First-principles data

Within r2SCAN meta-GGA, Lu/a-Al2O3 (remark: a learned potential made the glass) is found to have a Φm of the separated electrode of 3.01 eV and an unrelaxed W_sep of 5.00 J/m².